Computed values

TiGeO₄ (Cmmm, No. 65)
functional: rigid-ion Morse (force field)
unit-cell volume: 119.1 Å³
number of atoms in the cell: 12

BaOsO3 (Pm-3m)
functional: BEEF-vdW
unit-cell volume (Z = 1): 67.33 Å³